Calculated properties

| crystal | space group | case | method | result |
|---|---|---|---|---|
| tetragonal Y₅Ga₂Sb | I4/mcm, #140 | - | r²SCAN | width of the photon-energy range with hyperbolic dispersion 0.00 eV; average interband ε₂ between 800 and 2500 nm 25 |
| triclinic C₁₈H₂₆Cl₂N₂ | P1̄, #2 | - | r2SCAN+rVV10 | average volume of carbon atoms by Bader partitioning 9.4 Å^3; average volume of hydrogen atoms by Bader partitioning 6.1 Å^3; average volume of nitrogen atoms by Bader partitioning 13.6 Å^3; average volume of chlorine atoms by Bader partitioning 35.9 Å^3 |
| rhombohedral In₃P₂ | R3̄m, #166 | - | GFN1-xTB (tight binding) | softest optical mode frequency at q = 0 (negative if unstable) 96.03 cm⁻¹ |
| orthorhombic UNiRuPt | Pmmm, #47 | - | r²SCAN | number of 4d electrons per ruthenium atom in filled states 7.2; DOS-weighted average of E − E_F over occupied Ru 4d states -2.77 eV; number of 5d electrons per platinum atom in filled states 8.7; DOS-weighted average of E − E_F over occupied Pt 5d states -4.16 eV |
| orthorhombic ordered Ba₀.₃₇₅Sr₀.₆₂₅MoO₃ | P222, #16 | - | r2SCAN+U | energy above the hull (EAH) 7 meV per atom; crystallographic density D_x 6.31 g/cm³ |
| cubic PbZn₃S₄ | P4̄3m, #215 | on the lattice of HgZn3S4 | DD-r2SCANH | calculated lowest direct bandgap 2.725 eV |
| MoZn3 | Pmm2 | - | r2SCAN+rVV10 | electronic density of states near the Fermi level (within about 0.2 eV) 0.343 states/eV per atom; avg. Fermi velocity v_F 4.423 10⁵ m/s |
| rhombohedral SrPbF₆ | R3̄, #148 | - | GAM | m_e* 0.97 m_e |
| hexagonal AuAlS₂ | P6₃/mmc, #194 | - | r²SCAN | electron effective mass in the ab plane 0.34 m_e; electron effective mass along c 0.28 m_e |
| Cs2ZnSiS4 | Fddd | - | r2SCAN+rVV10 | m_e* 0.81 m_e |
| monoclinic MnP₄O₁₁ | P2₁/c, #14 | - | r2SCAN+U and HSE06 | largest ω_LO among the polar modes 1406 cm⁻¹ |
| monoclinic TlCuTiSe₃ | P2₁/m, #11 | - | a photodiode's simulation (drift-diffusion, with HSE06's gap and AMSET on r2SCAN's bands) | photodiode 3 dB bandwidth 1.48 GHz; product of 3 dB bandwidth and QE 1.48 GHz; saturation photocurrent per unit area 269.8 A/cm² |
| monoclinic PbRu(PO₄)₂ | C2/m, #12 | - | r2SCAN shifted to the HSE06 gap | calculated absorption onset relative to the band gap 0.13 eV; direct-transition absorption onset at α = 10 × 10⁴ cm⁻¹ 2.30 eV; direct absorption coefficient at 589 nm 0.11 per μm; ideal solar cell efficiency for a 0.5 μm thick absorber with direct absorption only 14.9 % |
| orthorhombic Pt₃GeBi₂ | Cmcm, #63 | - | r²SCAN | number of 6s electrons per bismuth atom in filled states 1.9; DOS-weighted average of E − E_F over occupied Bi 6s states -11.02 eV; number of 6p electrons per bismuth atom in filled states 3.0; DOS-weighted average of E − E_F over occupied Bi 6p states -3.75 eV |
| Na2SrGdF8 | I-4m2 | - | r²SCAN | Fermi-level DOS projected onto Sr 4d orbitals (per eV per Sr atom) 0.016; Fermi-level DOS projected onto Gd 5d orbitals (per eV per Gd atom) 0.007; Fermi-level DOS projected onto Gd 4f orbitals (per eV per Gd atom) 0.67; Fermi-level DOS projected onto F 2p orbitals (per eV per F atom) 0.85 |
| orthorhombic TaV₅W₆ | Immm, #71 | - | r²SCAN | DOS at the Fermi level 0.82 per eV per atom |